Formula	Symmetry	System	Theory	Remark	Energy barrier for dissociating gaseous NH3 on the surface from a machine learning force field (MLFF), with structures optimised by the same model [eV]
Ti3SnO	Cmcm	(130) surface	PET-MAD, on structures that it relaxed and DFT didn't	on (130), with the saddle 0.30 eV below the gas	0.00